Task: estimate the DFT-PBEsol result for rock-salt thorium(IV) carbide.
Answer: volume of the unit cell 148.4 Å³ and number of formula units Z 4

Q: What does RPBE give for tetragonal Al3As2P (space group I-4m2)?
A: The volume of the unit cell is 276.8 Å³ and the number of atoms in the cell is 12.